Calculated properties

r2SCAN meta-GGA run on TiFe4Au (F-43m) finished: magnetic moment = 1.47 Bohr magnetons per atom
r2SCAN meta-GGA run on As2Ba2Ca2O (I4/mmm) finished: magnetic moment = 0.00 Bohr magnetons per atom
r2SCAN meta-GGA run on MoPd2 (C2/m) finished: magnetic moment = 0.00 Bohr magnetons per atom
DFT (PBEsol) run on F6IrSn (R-3), constrained to the PbIrF6 lattice finished: magnetic moment = 0.12 Bohr magnetons per atom
r2SCAN meta-GGA run on LiO6ScSi2 clinopyroxene (C2/c) finished: magnetic moment = 0.00 Bohr magnetons per atom
r2SCAN+U run on CaFeO4Sr (I4mm) finished: magnetic moment = 0.57 Bohr magnetons per atom
r2SCAN0 run on davemaoite (CaO3Si) (Pm-3m) finished: magnetic moment = 0.00 Bohr magnetons per atom
r2SCAN meta-GGA run on Mg10N (C2/m) finished: magnetic moment = 0.00 Bohr magnetons per atom
r2SCAN meta-GGA run on Ca6NZn2 (P2_1/c) finished: magnetic moment = 0.05 Bohr magnetons per atom
r2SCAN meta-GGA run on CaO6Pt3 (Cmmm) finished: magnetic moment = 0.00 Bohr magnetons per atom
r2SCAN meta-GGA run on Cu2LiZn2 (Cmcm) finished: magnetic moment = 0.00 Bohr magnetons per atom
r2SCAN meta-GGA run on Co4Hf3V (P4/mmm) finished: magnetic moment = 0.63 Bohr magnetons per atom
MGGAC run on orthorhombic CuGeO3 (Pmma), (001) biaxial strain, ε = -1% (remark: not the ground state) finished: magnetic moment = 0.20 Bohr magnetons per atom
r2SCAN meta-GGA run on Ag2F7Zr (C2/c) finished: magnetic moment = 0.10 Bohr magnetons per atom
r2SCANh run on 3R-CuO2Rh finished: magnetic moment = 0.00 Bohr magnetons per atom
r2SCAN+U run on RbSrUCl6 (P-31c) finished: magnetic moment = 0.33 Bohr magnetons per atom
r2SCAN meta-GGA run on Ac4Ce3LaN8 (R-3m) finished: magnetic moment = 0.12 Bohr magnetons per atom
r2SCAN meta-GGA run on Ag9NO11Si2 (P1) finished: magnetic moment = 0.00 Bohr magnetons per atom
r2SCAN meta-GGA run on La2AgO4 (P21/c) (remark: the magnetic order is undecided) finished: magnetic moment = 0.14 Bohr magnetons per atom
r2SCAN meta-GGA run on Cl2FKPd (P4/mmm) finished: magnetic moment = 0.00 Bohr magnetons per atom
r2SCAN meta-GGA run on Cr3GaSe8V (R3m) finished: magnetic moment = 0.77 Bohr magnetons per atom
r2SCAN meta-GGA run on YMn2Ga2C (P4/mmm), -3% uniaxial strain along [100] finished: magnetic moment = 0.88 Bohr magnetons per atom
r2SCAN meta-GGA run on kagome-staircase Ni3O8V2 finished: magnetic moment = 0.15 Bohr magnetons per atom
r2SCAN+U run on F8GaMnNa2 (Cmmm) finished: magnetic moment = 0.00 Bohr magnetons per atom